Computed values

## orthorhombic Ta$_3$O$_2$ (Aem2)
r2SCAN+rVV10 results
volume of the unit cell (40 atoms): 564.0 Å³
volume per atom: 14.10 Å³

## K2CdGeSe4 (I-42m)
r2SCAN+rVV10 results
unit cell volume: 429.9 Å³
number of atoms in the cell: 16

## rhombohedral Nb$_7$TaLi$_8$O$_{24}$ (R3)
DFT (r2SCAN) results
volume of the unit cell (hexagonal axes): 1268 Å³
number of atoms in the cell: 120

## SrY3Zn2Si2Sb2 (R-3m)
DFT (r2SCAN) results
cell volume V (hexagonal axes): 742.8 Å³
number of formula units Z: 3

## trigonal Ga$_3$As$_2$Sb (P31m)
DFT (r2SCAN) results
unit-cell volume: 296.3 Å³
number of atoms in the cell: 12

## GeSc2Te4 (I-4m2)
MACE-MPA-0 (machine-learned potential) results
volume of the conventional unit cell (Z = 2): 414.7 Å³

## tetragonal Pt$_2$Ru$_4$NbTa (I4/mmm)
hybrid DFT (HSE06) results
volume of the conventional unit cell: 232.9 Å³
number of formula units Z: 2
volume per atom: 14.55 Å³

## orthorhombic Cu$_{27}$Se$_{16}$ (Pmm2)
DFT (r2SCAN) results
unit-cell volume: 726.3 Å³
number of formula units Z: 1

## stannite CZTS
optB88-vdW results
volume of the unit cell: 332.2 Å³
number of formula units Z: 2

## triclinic In$_2$O$_5$P (P$\bar{1}$)
DFT (r2SCAN) results
cell volume (16 atoms): 200.6 Å³

## A15 W3Si (Pm-3n)
DFT-LDA results
cell volume (8 atoms): 115.2 Å³
volume per atom: 14.40 Å³

## orthorhombic AuCuAg$_2$Cs$_4$Te$_4$ (Imm2)
MS-B86bl results
unit cell volume (24 atoms): 907.6 Å³